Formula; Case; Functional; Remark; Formation energy with Fermi level at valence band top (charge -1) [eV]
defect chalcopyrite HgAl2Se4; substitutional Mn impurity at the Al site (Mn_{Al}), Wyckoff position 2c at (0, 0.5, 0.25), growth conditions giving the defect its lowest formation energy; r2SCAN with HSE06 band edges; further charges may be stable; 1.74